Simulation summary

Compound & Theory & Remark & Result \\
\hline
P-3m1 HfS2(0001) on P6322 SrTa4O11(11-20) & r2SCAN+rVV10 & - & work of separation 0.39 J/m²; shortest distance across 2.71 Å \\
L12 ThRh$_3$ (100)/trigonal Ag$_2$F (10$\bar{1}$0) junction & r2SCAN+rVV10 & - & work of separation 2.50 J/m²; shortest distance across 2.26 Å; contact potential -1.38 eV \\
Nb(110) on LiF(110) (rock salt structure) & r2SCAN+rVV10 & this method failed a lab check: a work of adhesion's change between two substrates & work of separation 0.66 J/m²; work of adhesion (at most twice the metal's surface energy) 0.66 J/m²; contact angle 137 degrees \\
marcasite-type OsSb$_2$ (010)/cubic Si (111) junction & r2SCAN+rVV10 & - & work of separation 2.11 J/m²; shortest distance across 2.54 Å; interface dipole -0.197 eV \\
orthorhombic Pt$_3$Ge$_2$ (001)/tetragonal MoO$_2$ (100) junction & r2SCAN+rVV10 & - & work of separation 0.70 J/m²; shortest distance across 1.85 Å; contact potential -1.38 eV \\
R-3m CuAlO2(11-20) on R-3m AgScO2(0001), fit 3 & r2SCAN+rVV10 & - & work of separation 1.13 J/m²; shortest distance across 2.19 Å; interface dipole -0.0456 eV \\
perovskite LaLuO$_3$ (100)/cubic Na$_2$S (110) junction & r2SCAN+rVV10 & - & work of separation 0.824 J/m²; shortest distance across 2.21 Å; interface dipole 0.675 eV \\
tetragonal Nb$_5$Ge$_3$ (101)/hexagonal Cr$_2$AlC (0001) junction & r2SCAN+rVV10 & - & work of separation 4.70 J/m²; shortest distance across 2.46 Å; contact potential -0.65 eV \\
rhombohedral MoS$_2$ (0001)/orthorhombic MgGeN$_2$ (010) junction & r2SCAN+rVV10 & - & work of separation 0.366 J/m²; shortest distance across 3.07 Å; interface dipole 0.113 eV \\
Ta (110) deposited on ZrO$_2$ (110) (polar orthorhombic hafnia structure) & r2SCAN+rVV10 & this method failed a lab check: a work of adhesion's change between two substrates & work of separation 2.37 J/m²; work of adhesion (at most twice the metal's surface energy) 2.37 J/m²; contact angle 99.8 degrees \\
fluorite-type NiSi$_2$ (110)/orthorhombic Ca$_3$AsN (100) junction & r2SCAN+rVV10 & this method failed a lab check: work of separation & work of separation 0.98 J/m² \\
Ir (001) deposited on La$_2$O$_3$ (0001) (A-type sesquioxide type) & r2SCAN+rVV10 & this method failed a lab check: a work of adhesion's change between two substrates & work of separation 1.65 J/m²; work of adhesion (at most twice the metal's surface energy) 1.65 J/m²; contact angle 122 degrees \\
orthorhombic Pd$_3$S (001)/cubic GaP (110) junction & r2SCAN+rVV10 & this method failed a lab check: work of separation & work of separation 1.55 J/m² \\
tetragonal La$_2$O$_2$Te (101)/orthorhombic SrH$_2$ (100) junction & r2SCAN+rVV10 & - & work of separation 0.58 J/m²; shortest distance across 2.46 Å; interface dipole -1.88 eV \\
L21 Co$_2$FeAl (110)/cubic MgAl$_2$O$_4$ (110) junction & r2SCAN+rVV10 & this method failed a lab check: work of separation & work of separation 1.34 J/m² \\
fcc Cu (110)/rhombohedral IrF$_3$ (10$\bar{1}$4) junction, fit 2 & r2SCAN+rVV10 & this method failed a lab check: work of separation & work of separation 2.43 J/m² \\